DFT results

| crystal | functional | remark | n-type barrier height [eV] | p-type barrier height [eV] |
|---|---|---|---|---|
| cubic SrMg(110)/monoclinic Cu$_2$GeS$_3$(010) contact | r²SCAN+rVV10 with HSE06 band edges | this method failed a lab check: a barrier's change between two metals on one substrate | 0.0410 | 1.19 |